When C₂Ta₃Ti (Pm) is calculated with rev-vdW-DF2, the N(E) within ~0.2 eV of EF is 0.652 states/eV per atom. When FeIn₂Te₄ (I4̄2m) is calculated with r²SCAN+rVV10, the energy above the convex hull is 28 meV per atom, the energy of cohesion is 3.19 eV per atom, the density is 5.60 g cm⁻³ and the spin-orbit-corrected formation energy per atom is -0.296 eV per atom.